DFT results

Compound; Space group; Case; Method; Remark; Result
BaTiO₃; C222₁; -; DFT (r2SCAN); has imaginary modes; "wavenumber of the most imaginary phonon mode -15 cm⁻¹; highest lattice vibrational frequency 790 cm⁻¹"
C8H12MnN10O2; Cc; -; r2SCAN+rVV10; -; "manganese electric field gradient (Vzz) -3.32 ×10²¹ V/m²; asymmetry parameter of the electric field gradient at Mn 0.61; Mn quadrupolar coupling magnitude 26.5 MHz; highest pure quadrupole resonance frequency of manganese 7.47 MHz"
ZrS₂/WSeTe vdW heterojunction; -; -; r2SCAN+rVV10; unreliable, as it has next to no gap; "adhesion energy 16.53 meV Å⁻²; interlayer separation 3.567 Å; interfacial dipole 0.603 eV"
BeCu₂GeSe₄; Ama2; -; MACE-MPA-0 (machine-learned potential); -; K0 57 GPa
CsCdAsO₄; P2₁/m; -; DFT (r2SCAN); -; "square root of the per-axis mean-square displacement (MSD) of Cs at 298 K 0.150 Å; square root of the per-axis mean-square displacement (MSD) of Cd at 298 K 0.117 Å; square root of the per-axis mean-square displacement (MSD) of As at 298 K 0.109 Å; square root of the per-axis mean-square displacement (MSD) of O at 298 K 0.137 Å"
Mg₂HfRh₄In; P4/mmm; -; rVV10; doubtful: the average over energy may be far from the value at the Fermi level itself, and can even change the other way; near-Fermi-level density of states (DOS, window half-width ≈ 0.2 eV) 0.228 states/eV per atom
SnSi₂Ge₂O₉; C2; -; HISS; doubtful; CBM effective mass 1.54 mₑ
In₃Al₂P₄Sb; Imm2; -1.6% uniaxial strain along [100]; hybrid DFT (HSE06); -; lowest optical phonon frequency at Γ (imaginary shown as negative) 46.20 cm⁻¹
LiDyTe2; P-3m1; -; r2SCAN+rVV10; -; CBM effective mass 0.49 mₑ
Hf₂FeIr₂CuGa₂; P-4m2; -; DFT (r2SCAN); -; g(EF) 0.50 per eV per atom
ScOI; C2/m; -; r2SCAN+rVV10 shifted to the HSE06 gap; -; "n(0) 2.16; electronic contribution to the dielectric constant 4.68; refractive index at 589 nm 2.24; Δn(λ → ∞) 0.091; birefringence at a wavelength of 589 nm 0.108; V-number 20"
K₃NaCu₂H₆; P-3m1; -; DFT (r2SCAN); -; "in-plane (ab) hole effective mass 2.4 mₑ; hole effective mass along the c axis 7.2 mₑ"